DFT results

formula, symmetry, case, method, remark, result
NaInPaCl₆, P-31c, -, r²SCAN+rVV10, -, field gradient Vzz (Na) 0.079 ×10²¹ V/m²; field gradient's asymmetry (Na) 0.00; quadrupole coupling size (Na) 0.198 MHz; highest NQR line (Na) 0.099 MHz; field gradient Vzz (In) 0.38 ×10²¹ V/m²; field gradient's asymmetry (In) 0.00
CdSb₂, I4₁22, -, r²SCAN+rVV10, -, distance to the next valence band 0.20 eV
Mg₄SnSe₆, Cc, "Mg-on-Sn antisite, in the growth that favours it most", r²SCAN+rVV10 with HSE06 band edges, further charges may be stable, formation energy with Fermi level in mid gap 1.42 eV
CaIr₂Al₂, P4/mbm, -, DFT-r2SCAN, -, field gradient Vzz (Ca) 9.71 ×10²¹ V/m²; field gradient's asymmetry (Ca) 0.00; quadrupole coupling size (Ca) 9.58 MHz; highest NQR line (Ca) 2.05 MHz; field gradient Vzz (Al) -1.18 ×10²¹ V/m²; field gradient's asymmetry (Al) 0.36
ordered MnCoNiIn₀.₅Ga₀.₅, P-4m2, -, DFT-r2SCAN, -, shear modulus 85.4 GPa; Young's modulus 217 GPa; Poisson ratio 0.27; density 8.66 g/cm³; hydrostatic bulk modulus 159 GPa; universal anisotropy index 1.1
AgCoSe₂, C2/m, -, B3PW91, -, calculated band gap 0.87 eV
ordered Cd₀.₆Hg₀.₄Te, Imm2, -, Stillinger-Weber (force field), -, lowest optical phonon at the zone centre (negative if imaginary) 37.83 cm⁻¹
SrAl₃, P6₃/mmc, -, DFT-r2SCAN, -, volume 24.3 Å³/atom